First-principles data

According to r2SCAN+U+rVV10, rhombohedral ZnMn2WO6 in R3 has a bulk modulus B_0 of 141 GPa.
At the r²SCAN level, monoclinic InNb2O6 in C2/m (remark: metallic, and in good metals electrons carry most of the heat) shows a B/G of 1.68, a longitudinal wave speed c_L of 5.34 km s⁻¹, a transverse acoustic velocity of 3.08 km s⁻¹, a Debye velocity of 3.42 km s⁻¹, a T_D of 427 K and a minimum lattice thermal conductivity of 1.1 W/(m·K).
According to r2SCAN+rVV10, monoclinic Na2YScTe4 in P2/m has a m_h* (∥ a) of 0.34 mₑ, a hole effective mass along b of 0.37 mₑ and a m_h* (⊥ ab plane) of 2.8 mₑ.
At the GGA-PBEsol level, trigonal LiBa2Sn6 in P-3m1 shows a density ρ of 6.42 g/cm³, a formation energy with respect to competing phases of 7 meV per atom and a total density of states (TDOS) at E_F of 0.44 per eV per atom.
At the r2SCAN+rVV10 level, tetragonal BAsSe4 in I-4 shows a bulk modulus B_0 of 30 GPa.
According to r²SCAN, orthorhombic La4MgZn3 in Pmmm has a 5d-projected electron count per La site in the occupied bands of 2.7, a normalized first moment of the occupied La 5d projected density of states about E_F of -1.42 eV, a 4f-projected electron count per La site in the occupied bands of 0.1, a normalized first moment of the occupied La 4f projected density of states about E_F of -0.85 eV, a 3d-projected electron count per Zn site in the occupied bands of 9.9 and a normalized first moment of the occupied Zn 3d projected density of states about E_F of -7.14 eV.
According to r²SCAN, HgMoTe2 in R3m has a density ρ of 7.85 g/cm³, a formation energy with respect to competing phases of 42 meV per atom and a cohesive energy (E_coh) of 2.86 eV/atom.
According to r2SCAN+rVV10, hexagonal terbium bromide in P6_3/mmc has an electron effective mass of 0.76 mₑ.
At the r²SCAN level, orthorhombic Ga5P3Se3 in Pmm2 shows a powder SHG coefficient of 37.1 pm/V, a max. d_SHG (all polarizations parallel) of 52.7 pm/V and a Miller coefficient of 0.100 pm/V.
At the r²SCAN level, monoclinic Ca6O5F in C2/m shows a 44 component of the elastic stiffness tensor in Voigt notation of 77.0 GPa, a 55 component of the elastic stiffness tensor in Voigt notation of 77.1 GPa, a 66 component of the elastic stiffness tensor in Voigt notation of 71.6 GPa, a 15 component of the elastic stiffness tensor in Voigt notation of -6.3 GPa, a 25 component of the elastic stiffness tensor in Voigt notation of 8.3 GPa and a 35 component of the elastic stiffness tensor in Voigt notation of 0.9 GPa.
According to r2SCAN+U+rVV10, monoclinic W2O2Te3Se4Cl8 in Cc has a G of 12.0 GPa, a modulus of elasticity in tension of 30.2 GPa, a Poisson ratio of 0.26, a density ρ of 4.69 g/cm³, a bulk modulus of elasticity of 20.0 GPa and a universal anisotropy index (5G_V/G_R + K_V/K_R − 6) of 0.77.
According to r²SCAN, hexagonal Ca3Ag3SbAs2 in P-62m has a B/G of 1.67, a longitudinal wave speed c_L of 4.41 km s⁻¹, a transverse acoustic velocity of 2.55 km s⁻¹, a Debye velocity of 2.83 km s⁻¹, a T_D of 298 K and a minimum lattice thermal conductivity of 0.66 W/(m·K).
According to r²SCAN, cubic Sc6Ni13Ga4 in Im-3m has an unscreened Drude plasma energy of 2.84 eV, a first (lowest) plasmon energy of 14.20 eV, a localized surface plasmon resonance quality factor −ε_1/ε_2 at 633 nm of 0.32, a solar absorptance of an opaque sample of 38 %, a luminous transmittance of a 10 nm thick film of 22 % and a mean imaginary dielectric constant ε₂ due to interband transitions at wavelengths of 800 to 2500 nm of 46.
At the r2SCAN+rVV10 level, the (011) surface of MnP-type PdSi in Pnma shows a surface energy σ of 1.4 J/m^2.
At the r²SCAN level, hexagonal Mg3PtAl3Si2 in P-62m shows a G of 51.8 GPa, a modulus of elasticity in tension of 131 GPa, a Poisson ratio of 0.27, a density ρ of 4.36 g/cm³, a bulk modulus of elasticity of 94.1 GPa and a universal anisotropy index (5G_V/G_R + K_V/K_R − 6) of 0.02.
At the r2SCAN+rVV10 level, monoclinic C10H10Br4Cl2CuN2 in C2/c shows a 2p-projected electron count per N site in the occupied bands of 3.0, an occupied N 2p band center relative to the valence band maximum of -7.07 eV, a 1s-projected electron count per H site in the occupied bands of 0.6, an occupied H 1s band center relative to the valence band maximum of -6.80 eV, a 3d-projected electron count per Cu site in the occupied bands of 9.4 and an occupied Cu 3d band center relative to the valence band maximum of -1.93 eV.